crystalline MoZrN<sub>2</sub>/amorphous alumina, with 7 O/nm² at the interface; DFT-r2SCAN (remark: a learned potential made the glass); work function of the parted electrode 5.118 eV
TiPd<sub>4</sub>Al (C2/m, #12); DFT-r2SCAN; shear modulus 41.1 GPa; Young's modulus 114 GPa; Poisson ratio 0.39; density 9.35 g/cm³; hydrostatic bulk modulus 170 GPa; universal anisotropy index 4.5
BaIn<sub>2</sub>As<sub>2</sub> (P2/m, #10); r2SCAN + spin-orbit coupling (remark: The undoped crystal's own electrons and holes change the coefficient by 10 μV/K or more up to 10¹⁸ per cm³ at 600 K and up to 10¹⁹ at 900 K, and the second set's often at heavier doping and lower temperature too. Those values hang on the gap, and on giving electrons and holes the same relaxation time. r2SCAN usually makes a gap too narrow. HSE06 gives these bands a gap of 0.67 eV); undoped Seebeck coefficient (300 K) -375 μV/K; undoped Seebeck coefficient (600 K) -218 μV/K; undoped Seebeck coefficient (900 K) -153 μV/K
InSe (R3m, #160); HSE06+D3; volume 28.1 Å³ per atom
ZnGeTeO6 (P312); SevenNet-l3i5+D3(BJ) (machine-learned potential); bulk modulus 136 GPa
CaTi<sub>0.75</sub>Mn<sub>0.25</sub>O<sub>3</sub> (Pnma, #62), disordered solid solution; r2SCAN+U; mixing energy -3.5 meV/atom; interaction parameter -0.094 eV per shared site; net spin moment 0.00 μB/atom; density 4.17 g/cm³; volume above Vegard's law 0.1 %
BaSrCa<sub>2</sub>Au (P4/mmm, #123); DFT-r2SCAN (remark: metallic, and in good metals electrons carry most of the heat); bulk over shear modulus 1.74; longitudinal sound speed 3.16 km/s; transverse sound speed 1.80 km/s; mean sound speed 2.00 km/s; Debye temperature 169 K; minimum lattice thermal conductivity 0.30 W/(m K)
Pr<sub>2</sub>Ni<sub>2</sub>In (P4/mbm, #127); DFT-r2SCAN; colour CIELAB (L*) 81; colour CIELAB (a*) -2; colour CIELAB (b*) 3; colour CIELAB (C*) 3
Co3CdN (Pm-3m), neutral N vacancy, N-rich; DFT-r2SCAN; defect formation energy 1.63 eV
Ba<sub>2</sub>AuSb (P4/mmm, #123); DFT-PBEsol; volume 33.4 Å³ per atom
Y<sub>2</sub>InSi<sub>2</sub> (Pbam, #55); DFT-r2SCAN; interband ε2 (3 eV) 17; interband ε2 (5 eV) 7.9
(011)-oriented alpha-SnS surface, outermost layer S, subsurface Sn, from the bulk band edges; DFT-HSE06; surface ionization energy 5.00 eV [experiment: SnS (Pnma): surface ionisation energy = 4.71 eV (single crystal, 300 K, XPS)]
Pbca hafnium oxide (010)/Fm-3m cesium hexachlorostannate (100) heterointerface; r2SCAN+rVV10 with HSE06 band edges; valence offset (film less substrate) 0.0870 eV; conduction offset (film less substrate) 2.18 eV
ordered inverse spinel Zn<sub>2</sub>SnO<sub>4</sub> (P4<sub>1</sub>22, #91), Al-for-Sn substitution; r2SCAN with HSE06 band edges; unpaired electrons (charge +1) 0.00; unpaired electrons (charge 0) 1; unpaired electrons (charge -1) 0.00
Ir2CoPdSi2 (P3m1), -1% biaxial strain in the (0001) plane; DFT-r2SCAN; lattice constant a 3.998 Å; lattice constant c 11.34 Å; density 12.82 g/cm³; mean distance to the nearest neighbour 2.424 Å; shortest distance from Co to its first shell of neighbours 2.327 Å; longest distance from Co to its first shell of neighbours 2.889 Å
Ga<sub>0.5</sub>In<sub>0.5</sub>P/Ga<sub>0.6875</sub>Al<sub>0.3125</sub>As heterojunction, (001) orientation, at the in-plane lattice constant of GaAs; HSE06 + spin-orbit coupling; electron barrier from the first layer into the second 0.090 eV; hole barrier from the first layer into the second -0.312 eV; computed first layer's gap 1.940 eV; computed second layer's gap 1.718 eV